Simulation summary

HfPd5 in Cmmm; r²SCAN; modulus of rigidity 73.6 GPa; modulus of elasticity in tension 195 GPa; Poisson's ratio (μ) 0.32; mass density 12.6 g/cm3; bulk modulus B 185 GPa; Ranganathan–Ostoja-Starzewski anisotropy index 0.53